Simulation summary

With r²SCAN, we obtain for V$_2$SiB$_2$ (#194) a unit cell volume of 103.4 Å³ and a number of atoms in the cell of 10. Calculations on Ag$_3$NbS$_2$Se$_2$ (#35) with PBEsol yield a unit cell volume of 431.9 Å³ and a number of atoms in the cell of 16. Calculations on Sc5RuPt4 (P4/mmm) with r²SCAN yield a unit cell volume (Z = 1) of 173.9 Å³ and a volume per atom of 17.39 Å³. With r²SCAN, we obtain for tetrapalladium sulfide (#114) a unit cell volume (Z = 2) of 149.4 Å³. Calculations on Nb3SeS3 (P21/m) with r2SCAN+rVV10 yield a unit cell volume of 276.1 Å³, a number of formula units Z of 2 and a volume per atom of 19.72 Å³. With PBE, we obtain for Ga$_3$AlN$_4$ (#12) a unit cell volume of 150.4 Å³ and a number of formula units Z of 2. With MACE-MPA-0 (machine-learned potential), we obtain for Sr$_3$Lu$_4$O$_9$ (#146) a unit cell volume (hexagonal axes, Z = 3) of 743.1 Å³. With r²SCAN, we obtain for B2 MnHg a unit cell volume (2 atoms) of 36.58 Å³ and a volume per atom of 18.29 Å³.